First-principles data

Within r2SCAN+rVV10, TlNp₂Br₆ (space group No. 12) is found to have a magnetisation μ0M of 0.31 T.
Within DFT (r2SCAN), Zr₂CoIr₂CuAl₂ (space group No. 115) is found to have an electric field gradient Vzz at Al of -0.17 ×10²¹ V/m², a η of the EFG at Al of 0.65, an Al quadrupolar coupling magnitude of 0.599 MHz and a max. NQR freq. (Al) of 0.168 MHz.
Within DFT (r2SCAN), a dilute Pd solute in δ′-NbN (space group P63/mmc) is found to have an E_sol(Pd_Nb) of 2.56 eV, a Nb-site substitutional solution enthalpy of Pd at solute saturation of 2.70 eV and a relaxation volume of Pd on the Nb site of 1.7 Å3.
Within DFT (r2SCAN), Sn₃(P₂O₇)₂ (space group No. 14) (temperature: 600 K) is found to have a phonon frequency at 50% of cumulative κ_lat (grain size 100 nm) of 38 cm-1 and a phonon frequency at 90% of cumulative κ_lat (grain size 100 nm) of 302 cm-1.
Tl₃Cr₂Cl₉ (space group No. 194) was studied in r2SCAN+U+rVV10, where its magnitude of the Cr spin magnetic moment with spin-orbit coupling equals 2.67 μB.
Within DFT (r2SCAN), CrSbF₆ (space group No. 148) (shear strain of +1.5% between the [1-100] and [0001] directions) (remark: doubtful: it relaxed to a cell whose proportions differ from the given one's by over 8%) is found to have a lowest zone-center optical phonon frequency (negative if imaginary) of 112.6 cm-1.
Within hybrid DFT (HSE06), the (C_Al–Hf_Al) defect complex in corundum (Al₂O₃) is found to have a metastable transition level ε(2+/+) measured from the VBM of 4.35 eV and a metastable transition level ε(2+/+) measured down from the CBM of 3.75 eV.
gold(111) [Fm-3m] grown on AlInN₂(010) [Pmc2₁] [wurtzite (10-10)], coincidence cell 2 was studied in r2SCAN+rVV10 (remark: this method failed a lab check: work of separation), where its W_sep equals 1.74 J m-2.
TbOsGa₃ (space group No. 221) was studied in DFT (r2SCAN), where its Ga 4p electron count per atom (filled states) equals 2.0 and its centroid of the occupied Ga 4p PDOS (EF = 0) equals -3.45 eV.
L12-ordered AuNi₃ (cell parameters taken from AuCu₃) was studied in PBEsol+DMFT, where its largest local d moment surviving at long times in the paramagnet equals 0.463 μB, its maximum instantaneous local moment of a d shell equals 1.036 μB and its quasiparticle mass renormalization equals 3.113.
K₃InV₂O₈ (space group No. 164) was studied in DFT (r2SCAN), where its atomic volume equals 15.5 Å^3/atom.
La3Ag2Au9 (space group Immm) was studied in DFT (r2SCAN), where its CIELAB lightness equals 77, its colour parameter a* equals 3, its b* value equals 11 and its CIELAB chroma C* equals 11.
Experimentally, NdFeO3 (Pnma) has an ordered moment of 4.57 μB (orthorhombic perovskite, powder, for Fe, neutron diffraction). Within BLYP, NdFeO3 (space group Pnma) (remark: 4f moments left out) is found to have a Fe spin magnetic moment ms of 3.56 μB.
YCu₅ (space group No. 216) was studied in DFT (r2SCAN), where its Fermi-level DOS projected onto Y 4d orbitals (per eV per Y atom) equals 1.06 and its Fermi-level DOS projected onto Cu 3d orbitals (per eV per Cu atom) equals 0.16.
Cu₂GeTe₂Se (space group No. 44) was studied in r2SCAN+rVV10, where its net magnetic moment μ equals 0.00 Bohr magnetons per atom.
CeCu₂P₂ (space group No. 164) was studied in r2SCAN shifted to the HSE06 gap, where its refractive index for 589 nm light polarised normal to the c axis equals 4.97 and its c-axis refractive index at 589 nm equals 5.89.
NiCuBi2 (space group P-3m1) was studied in DFT (r2SCAN), where its calculated Eg equals 0.00 eV.
Sr3Pt2Ga4 (space group C2/m) was studied in DFT (r2SCAN), where its average volume of strontium atoms by Bader partitioning equals 20.0 Å3, its average volume of platinum atoms by Bader partitioning equals 31.0 Å3 and its average volume of gallium atoms by Bader partitioning equals 23.8 Å3.
Ta₄Au (space group No. 87) was studied in r2SCAN+SOC, where its atomic volume equals 17.8 Å^3/atom.
PdNbI6 (space group C2/m) was studied in r2SCAN+rVV10, where its electron effective mass along an axis tilted 11 degrees from [101] equals 0.68 m_0, its electron effective mass along b equals 0.98 m_0 and its electron effective mass along an axis tilted 10 degrees from [10−1] equals 1.7 m_0.
Within r2SCAN+rVV10, P63/mcm Hf5Al3N(10-10) on Fd-3m ZnAl2S4(110) (remark: this method failed a lab check: work of separation) is found to have a W_sep of 1.66 J m-2.
Ba₂OIF (space group No. 67) was studied in r2SCAN+rVV10, where its me*[100] equals 0.44 m_0, its electron effective mass along c equals 0.47 m_0 and its electron effective mass along b equals 1.7 m_0.
Conduction-band electrons in ZnInGaTeSe₃ (space group No. 1) was studied in r2SCAN + spin-orbit coupling, where its S (300 K, doping 1e+18 cm⁻³) equals -266 μV K⁻¹, its S (300 K, doping 1e+19 cm⁻³) equals -103 μV K⁻¹ and its S (300 K, doping 1e+20 cm⁻³) equals -45 μV K⁻¹.
Within Stillinger-Weber (force field), CdHgZn₂S₄ (space group No. 160) (-3% uniaxial deformation along [11-20]) is found to have a lowest zone-center optical phonon frequency (negative if imaginary) of 46.67 cm-1.